According to HSE06, Fr<sub>2</sub>LiCr<sub>3</sub>F<sub>12</sub> (space group R-3m) has a theoretical lowest direct bandgap of 4.80 eV and a theoretical E<sub>g</sub>^SOC of 4.78 eV.

At the r2SCAN level, ScHf<sub>2</sub>Co<sub>2</sub> (space group P4/mbm) shows a bulk modulus of 119 GPa.

According to r²SCAN+rVV10, amorphous Nb<sub>0.26</sub>Pb<sub>0.16</sub>Te<sub>0.58</sub>O<sub>1.97</sub> (remark: a learned potential made the glass) has a volumetric mass density of 5.71 g/cm^3.

According to WC, a GaAlAsSb(100) slab (space group Pmm2) (slab thickness = 18.8 Å) has a theoretical E<sub>g</sub>^dir of 0.604 eV.

At the r2SCAN level, Zr<sub>3</sub>Al<sub>4</sub>C<sub>6</sub> (space group R-3m) shows an enthalpy of formation of -0.58 eV atom⁻¹.

According to HSE06, CuTiF<sub>6</sub> (space group I4/mmm) has a size of the largest magnetic moment inside any copper atomic sphere of 0.86 μB.

According to MACE-MPA-0 (machine-learned potential), Zn<sub>2</sub>SnGeP<sub>4</sub> (space group I-4) has a lowest q = 0 optical phonon frequency ν<sub>opt</sub> (minus sign if imaginary) of 92.36 cm^-1.

According to HSE06, La6GdSe8 (space group Fm-3m) (-3.6% biaxial strain in the (001) plane) has a net spin moment of 0.49 μ_B/atom.

At the r2SCAN level, Cr<sub>3</sub>Pd<sub>12</sub>Al (space group P4/mmm) shows a g(E<sub>F</sub>) of 1.17 per eV per atom.

According to r2SCAN, Ba<sub>2</sub>Pd<sub>3</sub>CuSn<sub>4</sub> (space group P-4m2) has an interband contribution to ε<sub>2</sub> at 0.5 eV of 67, an interband contribution to ε<sub>2</sub> at 0.75 eV of 39, an interband contribution to ε<sub>2</sub> at 1 eV of 26, an interband contribution to ε<sub>2</sub> at 1.25 eV of 24, an interband contribution to ε<sub>2</sub> at 1.5 eV of 22 and an interband contribution to ε<sub>2</sub> at 2 eV of 11.

At the r²SCAN+rVV10 level, Y<sub>3</sub>Se (space group R-3m) shows a bulk modulus of 54 GPa.

According to r²SCAN+rVV10, a neutral Co vacancy (V<sub>Co</sub>) (site 1 of 2) in Co<sub>4</sub>B<sub>3</sub> (space group C2/c) (42-atom cell, B-rich growth conditions) (remark: doubtful: it includes the strain energy of another functional's geometry) has an E<sub>f</sub> of 1.17 eV.

According to r²SCAN with HSE06 band edges, a substitutional Ni impurity at the Zn site (Ni<sub>Zn</sub>) in brannerite-type ZnV<sub>2</sub>O<sub>6</sub> has a (1+/0) donor level above the valence band of 1.08 eV, a (1+/0) donor level below the conduction band of 2.74 eV and a (0/1−) acceptor level above the valence band of 3.23 eV.

According to r2SCAN, Ba2HfZrO6 (space group Fm-3m) (-2% biaxial strain in the (001) plane) has a theoretical energy gap of 3.89 eV.

According to r2SCAN, Fr<sub>2</sub>HoAgF<sub>6</sub> (space group Fm-3m) (remark: 4f levels left out) has a theoretical lowest direct bandgap of 3.97 eV, a theoretical E<sub>g</sub>^SOC of 3.65 eV and a theoretical lowest direct energy gap with spin–orbit effects of 3.88 eV.

According to r2SCAN, the (116) surface of CuIn2PS2 (space group I-4m2) (ending in InS over CuP) has an outward displacement of the outermost In atoms relative to the slab centre of -0.41 Å and an outward displacement of the outermost S atoms relative to the slab centre of -0.04 Å.

According to r2SCAN, NbV<sub>2</sub>B<sub>6</sub> (space group P6/mmm) has a V<sub>zz</sub> at the Nb nucleus of 3.17 ×10²¹ V/m², a niobium electric field gradient (EFG) asymmetry parameter of 0.00, a magnitude of the Nb quadrupole coupling constant of 24.5 MHz, a highest pure quadrupole resonance frequency of niobium of 4.09 MHz, a V<sub>zz</sub> at the V nucleus of 2.20 ×10²¹ V/m² and a vanadium electric field gradient (EFG) asymmetry parameter of 0.00.

According to r²SCAN+rVV10, Y<sub>6</sub>BiAs<sub>2</sub>Te<sub>3</sub> (space group C2/m) has an atomic volume of 27.9 Å3/atom.

According to r2SCAN, Zr2Au3Al (space group Fmmm) has an enthalpy of formation of -0.63 eV atom⁻¹.

At the r²SCAN+rVV10 level, Sc<sub>4</sub>Bi<sub>2</sub>SbAs (space group P2/m) shows an elastic stiffness constant C<sub>11</sub> of 126 GPa, an elastic stiffness constant C<sub>12</sub> of 40.8 GPa, an elastic stiffness constant C<sub>13</sub> of 53.5 GPa, an elastic stiffness constant C<sub>22</sub> of 126 GPa, an elastic stiffness constant C<sub>23</sub> of 53.8 GPa and an elastic stiffness constant C<sub>33</sub> of 114 GPa.

At the HSE06 with spin–orbit coupling level, Sn4GeTe5 (space group I4) shows an undoped electrical conductivity over relaxation time along the a axis at 300 K of 0.0041 ×10¹⁸ per Ω m s, an undoped electrical conductivity over relaxation time along the a axis at 600 K of 0.37 ×10¹⁸ per Ω m s, an undoped electrical conductivity over relaxation time along the a axis at 900 K of 2.4 ×10¹⁸ per Ω m s, an intrinsic σ/τ along c at 300 K of 0.0020 ×10¹⁸ per Ω m s, an intrinsic σ/τ along c at 600 K of 0.17 ×10¹⁸ per Ω m s and an intrinsic σ/τ along c at 900 K of 1.1 ×10¹⁸ per Ω m s.

At the HSE06+D3 level, PF<sub>5</sub> (space group P6<sub>3</sub>/mmc) (remark: doubtful: two programs disagree under rVV10) shows an atomic volume of 13.7 Å3/atom.

At the r2SCAN level, Hf<sub>3</sub>V<sub>3</sub>N (space group Fd-3m) shows a g(E<sub>F</sub>) of 0.81 per eV per atom.

According to r2SCAN, Mg2TiRh2 (space group Cmmm) has an interband contribution to ε<sub>2</sub> at 0.5 eV of 54, an interband contribution to ε<sub>2</sub> at 0.75 eV of 41, an interband contribution to ε<sub>2</sub> at 1 eV of 33, an interband contribution to ε<sub>2</sub> at 1.25 eV of 41, an interband contribution to ε<sub>2</sub> at 1.5 eV of 30 and an interband contribution to ε<sub>2</sub> at 2 eV of 19.

According to r²SCAN+rVV10, Ba(SCN)Cl·H<sub>2</sub>O (space group Pnma) has a V<sub>zz</sub> at the S nucleus of 21.4 ×10²¹ V/m², a sulfur electric field gradient (EFG) asymmetry parameter of 0.00, a magnitude of the S quadrupole coupling constant of 35.9 MHz, a highest pure quadrupole resonance frequency of sulfur of 17.9 MHz, a V<sub>zz</sub> at the Cl nucleus of 1.00 ×10²¹ V/m² and a chlorine electric field gradient (EFG) asymmetry parameter of 0.14.

According to HSE06, BeZnPb<sub>2</sub>P<sub>2</sub>As<sub>2</sub> (space group P1) has an enthalpy of formation of -0.08 eV atom⁻¹.

According to r2SCAN, SrBi<sub>2</sub>O<sub>6</sub> (space group P-31m) has an average volume of strontium atoms by Bader partitioning of 18.2 Å³, an average volume of bismuth atoms by Bader partitioning of 12.8 Å³ and an average volume of oxygen atoms by Bader partitioning of 16.7 Å³.

At the r²SCAN shifted to the HSE06 gap level, Sr6Rh5O15 (space group R32) shows a lowest photon energy with direct absorption coefficient α<sub>dir</sub> ≥ 10 μm⁻¹ of 1.93 eV and a photovoltaic efficiency limit of a 0.5 μm film from direct optical transitions of 28.1 %.

According to r2SCAN, Ni<sub>3</sub>Si<sub>4</sub> (space group R-3m) has an elastic stiffness constant C<sub>11</sub> of 250 GPa, an elastic stiffness constant C<sub>12</sub> of 176 GPa, an elastic stiffness constant C<sub>13</sub> of 92.1 GPa, an elastic stiffness constant C<sub>33</sub> of 352 GPa, an elastic stiffness constant C<sub>44</sub> of 99.5 GPa and an elastic stiffness constant C<sub>14</sub> of 14.5 GPa.

At the r2SCAN level, MoNi<sub>4</sub>Pd<sub>3</sub> (space group I4/mmm) shows an atomic volume of 12.7 Å3/atom.

According to evGW0@r²SCAN, Y2Ge2O7 (space group C2/m) (-1% biaxial strain in the (001) plane) has a theoretical E<sub>g</sub>^dir of 6.875 eV.

According to r²SCAN+rVV10, CuInTeS (space group I2<sub>1</sub>2<sub>1</sub>2<sub>1</sub>) has an enthalpy of formation of -0.44 eV atom⁻¹.